Compound & Symmetry & Method & Remark & Result \\
\hline
2H-MoTe2 & P63/mmc & vdW-DF-cx & - & unit cell volume (Z = 2) 148.0 Å³ \\
Ag1 La2 Li5 Y4 & I4/mmm & SevenNet-l3i5 (machine-learned potential) & - & unit cell volume 641.7 Å³; number of formula units Z 2; volume per atom 26.74 Å³ \\
WSTe & R3m & PBE+D3(BJ) & - & unit cell volume (hexagonal axes) 185.1 Å³; number of formula units Z 3; volume per atom 20.56 Å³ \\
ZrMoSe4 & Pmmn & BEEF-vdW & - & unit cell volume (12 atoms) 294.7 Å³ \\
Mg3 N4 Si1 Sr1 & I41/a & DFT-PBE & - & unit cell volume (144 atoms) 1842 Å³ \\
yttrium monocarbide & P-6m2 & r2SCAN+rVV10 & - & unit cell volume 65.04 Å³; number of atoms in the cell 4 \\
PdH2Br6 & C2/c & r2SCAN+rVV10 & - & unit cell volume (Z = 4) 990.0 Å³; volume per atom 27.50 Å³ \\
Sr2LaSbS2 & P-3m1 & r2SCAN+rVV10 & - & unit cell volume 178.8 Å³; number of atoms in the cell 6; volume per atom 29.80 Å³ \\
SmTlSe2 & R-3m & DFT-PBEsol & - & unit cell volume (hexagonal axes, 12 atoms) 345.3 Å³; volume per atom 28.78 Å³ \\
Br8 Cs1 Fe2 & C2/m & r2SCAN+U+rVV10 & - & unit cell volume 776.4 Å³; number of atoms in the cell 22; volume per atom 35.29 Å³ \\
Cd1 Hg2 S1 Te3 Zn1 & Amm2 & PET-OMat-S (machine-learned potential) & - & unit cell volume 515.4 Å³; number of formula units Z 2 \\
In2 P4 Sr3 & Pnnm & SevenNet-l3i5 (machine-learned potential) & - & unit cell volume (18 atoms) 494.3 Å³; volume per atom 27.46 Å³ \\
S6 Ti1 Tl2 U2 & C2/m & r2SCAN+rVV10 & - & unit cell volume 580.4 Å³; number of atoms in the cell 22 \\
NbMnB4 & P6/mmm & DFT-r2SCAN & - & unit cell volume (6 atoms) 51.48 Å³ \\
Ag1 Zn1 & I41/amd & DFT-r2SCAN & - & unit cell volume 124.8 Å³; number of formula units Z 4 \\
Ti6BSi2 & P-62m & MACE-MPA-0 (machine-learned potential) & - & unit cell volume 131.6 Å³; number of atoms in the cell 9 \\
Co1 Cu5 & P4/mmm & DFT-PBEsol & - & unit cell volume (Z = 1) 67.01 Å³ \\
Cs3BO3 & P63/m & DFT-PBEsol & - & unit cell volume 403.5 Å³; number of atoms in the cell 14; volume per atom 28.82 Å³ \\
Ge1 Sc1 Se1 & P4/nmm & DFT-r2SCAN & - & unit cell volume 117.7 Å³; number of atoms in the cell 6 \\
S2 V3 & I4/mmm & HSE06+D3(BJ) & doubtful: this method may have relaxed the cell to another structure than the given one & unit cell volume (10 atoms) 127.3 Å³ \\
VNbS4 & Cmmm & DFT-PBEsol & - & unit cell volume (Z = 2) 218.8 Å³; volume per atom 18.24 Å³ \\
CsLiSO & P3m1 & PET-OMAD-S (machine-learned potential) & - & unit cell volume (Z = 2) 195.3 Å³ \\
Ac1 Cl1 S1 & P21/c & r2SCAN+rVV10 & - & unit cell volume 376.4 Å³; number of formula units Z 4 \\
Al2 As4 B1 Ga1 & P3m1 & DFT-HSE06 & - & unit cell volume 164.8 Å³; number of atoms in the cell 8 \\